Within DFT (PBEsol), IrCuBe2 (space group P4/mmm) is found to have a resistivity of a square wire of width 8 nm at room temperature of 19.4 μΩ·cm. Within DFT (PBEsol), Pd2CuIn (space group P4/mmm) is found to have a resistivity of a square wire of width 8 nm at room temperature of 20.2 μΩ·cm.